| Formula | Symmetry | Functional | Result |
|---|---|---|---|
| NaLaPdO3 | C2/m | a calculation of effective masses (r2SCAN on HSE06's structure, without spin-orbit coupling) | direction-averaged hole mass 3.36 m0; m*_DOS,e 2.07 m0; lightest principal electron mass 0.18 m0; energy of the next band above the CBM at the same k-point, relative to the CBM 0.24 eV; m*_DOS,h 9.62 m0; lowest hole effective mass in any crystal direction 1.19 m0 |
| AsTeI | P2_1/m | r2SCAN+D4, averaged at 300 K | direction-averaged hole mass 0.84 m0 |
| Cr2S2IBr | Pmm2 | r2SCAN+rVV10, averaged at 300 K | direction-averaged hole mass 1.27 m0 |
| BaAg2Te2 | Pnma | r2SCAN+rVV10, averaged at 300 K | direction-averaged hole mass 0.50 m0 |
| LiCrTe2 | P-3m1 | r2SCAN+rVV10, averaged at 300 K | direction-averaged hole mass 0.56 m0 |
| SrCaSn | Pnma | r2SCAN+rVV10, averaged at 300 K | direction-averaged hole mass 0.55 m0 |
| indium oxychloride | Pmmn | r2SCAN+rVV10, averaged at 300 K | direction-averaged hole mass 1.70 m0 |
| PbSb2S4 | R-3m | r2SCAN, averaged at 300 K | direction-averaged hole mass 0.58 m0 |